Simulation summary

## B2 NiAl in Pm-3m
BEEF-vdW results
volume of the unit cell (2 atoms): 24.42 Å³
volume per atom: 12.21 Å³

## Bi2CdGe2 in I4/mmm, #139
LDA results
volume of the unit cell: 245.7 Å³
number of formula units Z: 2

## Al5Pt2Ti in I4/mmm, #139
EAM (force field) results
remark: doubtful: it relaxed to a cell whose proportions differ from the given one's by over 8%
volume of the unit cell (16 atoms): 253.9 Å³

## Cl6LiNiW in P2221, #17
r²SCAN+U+rVV10 results
volume of the unit cell (Z = 2): 390.8 Å³

## B1 FNa
GGA-PBEsol results
volume of the unit cell: 101.2 Å³
number of atoms in the cell: 8

## Ni2Pt4TaV in C222, #21
r²SCAN results
volume of the unit cell (Z = 2): 225.2 Å³
volume per atom: 14.07 Å³

## SnSi3 in Cm
GGA-PBEsol results
volume of the unit cell (16 atoms): 370.9 Å³
volume per atom: 23.18 Å³

## CrB-type SiY in Cmcm, #63
PET-MAD-S 1.6 (machine-learned potential) results
volume of the unit cell (Z = 4): 174.0 Å³